DFT results

We ran PET-OMAD-S (machine-learned potential) on Ta2WMo2 [#69] and found that its unit-cell volume (Z = 4) is 325.4 Å³ and its volume per atom is 16.27 Å³.
We ran HSE06 on Si3C [#44] and found that its unit-cell volume (16 atoms) is 237.8 Å³ and its volume per atom is 14.86 Å³.
We ran r2SCAN+rVV10 on Sr4Mn7As6Se2 [#8] and found that its unit cell volume is 910.9 Å³ and its number of formula units Z is 2.
We ran r2SCAN on TbFeC [#131] and found that its unit-cell volume (Z = 2) is 96.30 Å³.
When NbOs3 [Pm-3m] is calculated with optB88-vdW, the unit cell volume (4 atoms) is 60.46 Å³.
We ran r2SCAN on LiAl3P2S2 [#115] and found that its unit cell volume is 161.1 Å³ and its number of formula units Z is 1.
When HfW3O8 [#12] is calculated with PBEsol, the cell volume V is 273.6 Å³, the number of formula units Z is 2 and the volume per atom is 11.40 Å³.
We ran MACE-MPA-0 (machine-learned potential) on KLiTa2S6 [#65] and found that its unit cell volume is 435.6 Å³ and its number of formula units Z is 2.
When YbAgGe [#189] is calculated with SCAN, the cell volume V is 179.5 Å³ and the number of atoms in the cell is 9.
We ran r2SCAN+rVV10 on La4Ge3 [#220] and found that its volume of the conventional unit cell (Z = 4) is 816.2 Å³ and its volume per atom is 29.15 Å³.
We ran PET-MAD-S 1.6 (machine-learned potential) on rutile GeO2 [P42/mnm] and found that its conventional cell volume (6 atoms) is 55.87 Å³.
We ran PET-OMAD-S (machine-learned potential) on α-Mg2V2O7 [P21/c] and found that its cell volume (Z = 4) is 515.4 Å³.
We ran r2SCAN on Bi3InO6 [#148] and found that its conventional cell volume (hexagonal axes) is 993.0 Å³ and its number of formula units Z is 6.
When Hf3Sb2S3 [P-62m] is calculated with MACE-MPA-0 (machine-learned potential), the cell volume V is 179.7 Å³ and the number of formula units Z is 1.
We ran r2SCAN+rVV10 on beta-zinc molybdate and found that its volume of the conventional unit cell (Z = 2) is 129.2 Å³.
When Ga6Al4As5P3Sb2 [#5] is calculated with MACE-MPA-0+D3(BJ) (machine-learned potential), the cell volume V is 921.6 Å³, the number of formula units Z is 2 and the volume per atom is 23.04 Å³.
We ran r2SCAN+rVV10 on Co4SnSb12 [#204] and found that its cell volume is 755.5 Å³, its number of atoms in the cell is 34 and its volume per atom is 22.22 Å³.
We ran r2SCAN+rVV10 on Li2MgSiTe2Se2 [#5] and found that its volume of the conventional unit cell (Z = 2) is 420.5 Å³.
We ran r2SCAN+rVV10 on GaPbSb [I4mm] and found that its volume of the unit cell is 156.2 Å³ and its number of formula units Z is 2.
We ran MACE-MPA-0+D3(BJ) (machine-learned potential) on theta-aluminium oxide and found that its unit-cell volume (Z = 4) is 189.5 Å³.
When V2CAs MAX phase is calculated with PBEsol, the unit cell volume is 92.16 Å³ and the number of formula units Z is 2.
We ran PBEsol on SrMgSb [#139] and found that its cell volume (Z = 4) is 345.2 Å³.
We ran PBE+D3(BJ) on Ga3N2P [Amm2] and found that its conventional cell volume (Z = 4) is 342.1 Å³.
We ran r2SCAN+rVV10 on Ca6MoH12 [#148] and found that its cell volume V (hexagonal axes) is 723.9 Å³, its number of atoms in the cell is 57 and its volume per atom is 12.70 Å³.
When NiPdSi [#62] is calculated with r2SCAN, the unit cell volume (Z = 4) is 149.4 Å³.
When TlIF4 [#15] is calculated with r2SCAN, the unit cell volume is 527.8 Å³ and the number of formula units Z is 4.
When CsPu(AsO4)2 [#147] is calculated with r2SCAN, the unit cell volume is 225.5 Å³ and the number of formula units Z is 1.
We ran rev-vdW-DF2 on TiHfSn2S8 [#10] and found that its unit cell volume is 262.2 Å³ and its number of formula units Z is 1.
When MgAu2Pb [#194] is calculated with r2SCAN, the conventional cell volume is 172.3 Å³ and the number of formula units Z is 2.
We ran r2SCAN on Ba5NiCu4 [#63] and found that its volume of the conventional unit cell (40 atoms) is 1387 Å³ and its volume per atom is 34.68 Å³.
When TaPt4 [I4/m] is calculated with PBEsol, the cell volume V (10 atoms) is 153.4 Å³.
We ran HSE06 on In4PN2Sb [#6] and found that its volume of the unit cell is 172.1 Å³ and its number of formula units Z is 1.